DFT results

ε-hafnium dihydride [I4/mmm] by r2SCAN meta-GGA → electronic density of states near the Fermi level (within about 0.2 eV) 0.152 states/eV per atom, mean magnitude of the group velocity on the Fermi surface 5.460 10⁵ m/s
cubic GdRh6InB2 [Fm-3m] by r2SCAN meta-GGA → magnetization M 0.59 μB per atom